CsHgBr₃ (cesium mercury bromide) in P6₃/mmc, no. 194 / DFT-PBEsol / conventional cell volume: 345.3 Å³ / number of formula units Z: 2
KCsSiTe₂Se in C2/m, no. 12 / r2SCAN+rVV10 / unit-cell volume: 922.3 Å³ / number of atoms in the cell: 24
La₂ScO₄ (lanthanum scandium oxide) in Cmce, no. 64 / DFT-PBE / conventional cell volume: 420.8 Å³ / number of formula units Z: 4
MgPb₂Se₃ (magnesium lead selenide) in P3̄m1, no. 164 / DFT-r2SCAN / conventional cell volume (Z = 2): 317.4 Å³
C14H4Br10 in P-1 / r2SCAN+rVV10 / cell volume V (Z = 1): 476.0 Å³
Rb₆C₃₆ClF₅ in Pm, no. 6 / r2SCAN+rVV10 / volume of the unit cell: 601.9 Å³ / number of formula units Z: 1
AgKPCl₆ in C2, no. 5 / DFT (LDA) (remark: doubtful: it relaxed to a cell whose proportions differ from the given one's by over 8%) / volume of the conventional unit cell (Z = 2): 429.7 Å³
K₃CaP₂O₈ in C2/m, no. 12 / DFT-r2SCAN / volume of the unit cell: 413.6 Å³ / number of formula units Z: 2 / volume per atom: 14.77 Å³
V₆Mo₃Mn₂Cr intermetallic in Cmmm, no. 65 / DFT-r2SCAN / unit cell volume (Z = 2): 314.5 Å³
GaTa₃N₆ (gallium tantalum nitride) in Ia3̄, no. 206 / DFT-r2SCAN / cell volume (Z = 8): 908.8 Å³
Y₄ScCu₅ intermetallic in P4/mmm, no. 123 / DFT-r2SCAN / unit-cell volume (10 atoms): 199.7 Å³
tetragonal LaOBiS₂ / vdW-DF-cx / volume of the conventional unit cell: 227.1 Å³ / number of atoms in the cell: 10 / volume per atom: 22.71 Å³
CrMoN₂ (chromium molybdenum nitride) in P3̄m1, no. 164 / rSCAN / volume of the conventional unit cell: 35.90 Å³ / number of formula units Z: 1 / volume per atom: 8.975 Å³
BaSiO3 in P21/c / DFT-r2SCAN / volume of the conventional unit cell (Z = 8): 617.6 Å³
InSe₂ (indium selenide) in P3̄m1, no. 164 / MS-B86bl / cell volume: 73.27 Å³ / number of atoms in the cell: 3
CoIn₂Cu intermetallic in P4/mmm, no. 123 / DFT-r2SCAN (remark: not the ground state) / unit-cell volume: 63.39 Å³ / number of atoms in the cell: 4 / volume per atom: 15.85 Å³
BaLu₂F₈ (barium lutetium fluoride) in I4̄m2, no. 119 / DFT-PBE / conventional cell volume (22 atoms): 379.3 Å³ / volume per atom: 17.24 Å³
Ti₃S₇ (titanium sulfide) in P3̄, no. 147 / r2SCAN+rVV10 / unit cell volume: 390.4 Å³ / number of atoms in the cell: 20 / volume per atom: 19.52 Å³
GdPd₃ intermetallic in Pm3̄m, no. 221 / DFT-PBE / cell volume V (Z = 1): 71.44 Å³
Ni₅AuPd₂ intermetallic in Cmmm, no. 65 / DFT-r2SCAN / unit cell volume: 203.5 Å³ / number of atoms in the cell: 16
CeNF in R3̄m, no. 166 / DFT-PBEsol / cell volume V (hexagonal axes, 18 atoms): 254.1 Å³
InGa₄AlSb₆ (indium gallium aluminum antimonide) in P3m1, no. 156 / HISS+SOC / unit cell volume (12 atoms): 353.0 Å³
CoCu₃Al₃ intermetallic in Imm2, no. 44 / DFT-PBEsol / volume of the conventional unit cell (Z = 2): 173.0 Å³
Ca₂HfO₄ (calcium hafnium oxide) in Pbam, no. 55 / DFT-r2SCAN / volume of the conventional unit cell: 183.4 Å³ / number of atoms in the cell: 14 / volume per atom: 13.10 Å³
In₃Pd₆Ag₃AuNi₂ in Cm, no. 8 / DFT-r2SCAN / cell volume: 499.8 Å³ / number of formula units Z: 2
Bi2InTe4 in R-3m / rev-vdW-DF2 / unit cell volume (hexagonal axes): 701.2 Å³ / number of atoms in the cell: 21
magnesium zirconate in R3c, no. 161 / r2SCANh / volume of the conventional unit cell (hexagonal axes, Z = 6): 342.6 Å³
aluminum oxide in R3m, no. 160 / DFT (LDA) / volume of the unit cell (hexagonal axes): 133.4 Å³ / number of formula units Z: 3
Nb3Mo3RuRh in Pmm2 / PET-OMat-S (machine-learned potential) / cell volume (Z = 1): 130.6 Å³
BaPbHf₂O₆ (barium lead hafnium oxide) in P4/mmm, no. 123 / DFT (LDA) / volume of the conventional unit cell: 138.1 Å³ / number of atoms in the cell: 10
KBaRe₂O₆ (potassium barium rhenium oxide) in P4/mmm, no. 123 / DFT-r2SCAN / unit cell volume (10 atoms): 125.1 Å³
YHBr2 in P63/mmc / HSE06+D3 / volume of the unit cell: 180.7 Å³ / number of atoms in the cell: 8